Simulation summary

Task: estimate the HISS result for Co3Ni3Cu [Cm, #8] (remark: another spin order may be lower).
Answer: net magnetic moment 8.12 μB per formula unit

Q: What does DFT-r2SCAN give for RbEuNb2O6 [Fm-3m, #225]?
A: The net magnetic moment is 6.73 μB per formula unit.

Task: estimate the DFT-PBE result for HfMoWTiO8 [Pm, #6] (remark: another spin order may be lower).
Answer: net magnetic moment 1.87 μB per formula unit

Q: What does DFT-r2SCAN give for HgZn(SeCN)4 [I-4]?
A: The net magnetic moment is 0.00 μB per formula unit.

Q: What does DFT-r2SCAN give for Ga2V2S5 [R-3m, #166]?
A: The net magnetic moment is 0.00 μB per formula unit.

Task: estimate the DFT-PBEsol result for CoPd2In2 [P3m1] (remark: another spin order may be lower).
Answer: net magnetic moment 1.18 μB per formula unit

Q: What does r2SCAN+rVV10 give for Hf(HPO3)2 [P21/c, #14]?
A: The net magnetic moment is 0.00 μB per formula unit.

Task: estimate the rev-vdW-DF2 result for CsCuO [Cmcm, #63].
Answer: net magnetic moment 0.00 μB per formula unit

Q: What does r2SCAN+U give for Sr2MnWO6 [R-3, #148]?
A: The net magnetic moment is 1.0 μB per formula unit.

Q: What does DFT-r2SCAN give for InNbO3 [Pm-3m, #221]?
A: The net magnetic moment is 0.00 μB per formula unit.

Q: What does DFT-r2SCAN give for MnAu3Al [P21/m]?
A: The net magnetic moment is 0.00 μB per formula unit.

Task: estimate the DFT-PBEsol result for TiCoNiAl [P4mm, #99].
Answer: net magnetic moment 0.01 μB per formula unit